According to r2SCAN+rVV10, KLuGeSe3 (space group P21/m) has a VB1–VB2 splitting of 0.48 eV. According to r2SCAN+rVV10, AgHgTeI (space group R3m) has a VB1–VB2 splitting of 0.00 eV.